DFT results

| Crystal | Symmetry | Method | Magnitude of the Sb quadrupole coupling constant [MHz] | Highest zero-field quadrupole resonance frequency of the Sb nuclei [MHz] |
|---|---|---|---|---|
| SrSb | No. 194 | r2SCAN+rVV10 | 666 | 200 |